We ran r2SCAN+rVV10 on PdSeS [P2₁2₁2₁, orthorhombic] and found that its shear modulus is 24 GPa and its Young's modulus is 62 GPa.

When Mg2Hg4Se5S [Cm] is calculated with BEEF-vdW, the calculated smallest direct gap is 0.295 eV.

We ran r²SCAN on Y5Ni2Ge [I4/mcm] and found that its reflectance (450 nm) is 47 %, its reflectance (550 nm) is 53 %, its reflectance (633 nm) is 55 % and its reflectance (650 nm) is 56 %.

When Sc₅Te [P4/mmm, tetragonal] is calculated with r²SCAN, the field gradient Vzz (Te) is 15.2 ×10²¹ V/m² and the field gradient's asymmetry (Te) is 0.05.

We ran r²SCAN on the (0001) surface of Ba2H3Br [P-3m1] (ending in half a plane of Br over Ba) and found that its calculated gap at face is 2.53 eV.

We ran r2SCAN+SOC on electrons in BaH2 [Pnma] and found that its highest power factor over relaxation time (300 K) is 13 ×10¹⁰ W/(m K² s), its highest power factor over relaxation time (600 K) is 36 ×10¹⁰ W/(m K² s) and its highest power factor over relaxation time (900 K) is 61 ×10¹⁰ W/(m K² s).

We ran N12 on SrPbP [P4/nmm, tetragonal] (at 1.5 GPa) and found that its density of states within about 0.2 eV of the Fermi level is 0.248 states/eV per atom.

When Ba₂LaCu₅S₆ [C2/m, monoclinic] is calculated with r²SCAN, the highest phonon frequency is 380 cm-1, the highest longitudinal phonon frequency at gamma is 380 cm-1, the mean phonon frequency is 159 cm-1, the Debye temperature of the mean phonon frequency is 305 K, the widest phonon gap is 33 cm-1 and the zero point energy is 29.6 meV/atom.

When the (100) surface of Ni4Au2Si7 [C2/m] (ending in Au over Si) is calculated with r²SCAN, the work function is 4.87 eV.

We ran r²SCAN on UPd5Ag2 [I4/mmm] and found that its volume is 16.8 Å³/atom.

We ran HSE on SrMgZnGa2 [I-4m2] (-0.75% biaxial strain in the (110) plane) and found that its lowest optical phonon at the zone centre (negative if imaginary) is 91.82 cm⁻¹.

When CrVO4-type aluminum phosphate is calculated with r²SCAN, the energy of formation is -2.81 eV/atom. Measurements on AlPO4 (phase not stated) find a formation enthalpy of -1733.8 kJ/mol (single crystal, 298 K).

We ran PET-OMAD-S (machine-learned potential) on Cs₂CuBrCl₆ [I4/mmm, tetragonal] (remark: without LO-TO splitting) and found that its top optical phonon is 371 cm-1.

When Nb₂VSe₆ [P-1, triclinic] is calculated with HSE, the calculated layer band gap is 0.56 eV.

When a vertical SnS/In2Se3-tet heterostructure of monolayers is calculated with HSE06 with r2SCAN's spin-orbit shift, the calculated lower sheet's gap is 1.504 eV and the calculated upper sheet's gap is 2.126 eV.

We ran r2SCAN+rVV10 shifted to the HSE06 gap on K₃Y₃HfSe₈ [R-3m, rhombohedral] and found that its refractive index at long wavelengths is 2.33, its electronic permittivity is 5.41, its refractive index at 589 nm is 2.51, its birefringence at long wavelengths is 0.175, its birefringence at 589 nm is 0.261 and its onset of direct absorption at 1 per μm is 2.74 eV.